DFT results

r2SCAN+U run on MnSiF6 [P2_1/c, monoclinic] finished: T_CW = -2.7 K
r2SCAN with spin–orbit coupling run on Na2MgAlF7 [Imma], holes (remark: The holes are so heavy that they may hop rather than move in bands, which the calculation assumes) finished: (S²σ/τ)_max at room temperature = 10 ×10¹⁰ W/(m K² s), (S²σ/τ)_max at T = 600 K = 9.7 ×10¹⁰ W/(m K² s), (S²σ/τ)_max at T = 900 K = 8.3 ×10¹⁰ W/(m K² s)
WC run on Na3BrI2 [I4/mmm], (110) surface, 6.3 Å film finished: E_vac − E_CBM = 2.39 eV
SCAN+rVV10 run on ZnCdSr2O2Se2 [P3m1, trigonal], on the lattice of Sr2CdZnO2S2 finished: directionally averaged hole effective mass (harmonic mean) = 0.477 m0
r2SCAN with HSE06 band edges run on scheelite WSrO4 [I4_1/a, tetragonal], H at an interstitial site (H_i) finished: ZPL energy for hole capture by the -1 charge state = 4.10 eV, d_FC (hole capture, initial charge state -1) = 2.25 eV, vertical emission energy for radiative hole capture by the -1 state = 1.85 eV, spectral width of the emission at room temperature (h⁺ capture, initial q = -1) = 0.89 eV
r2SCAN meta-GGA run on Ba8SrPd4 [C2/m] finished: magnetisation μ_0M = 0.010 T, spin polarization ratio at the Fermi level = -13 %
r2SCAN+D3 run on rock-salt NbC finished: magnetic moment per atom = 0.00 μB per atom
r2SCAN+rVV10 run on film of Nb (110) on TaN-terminated Ta2N (10−11) finished: work of separation = 3.59 J/m², min(W_sep, 2γ_metal) = 3.59 J/m², wetting angle θ = 63.3 °, interfacial distance = 1.79 Å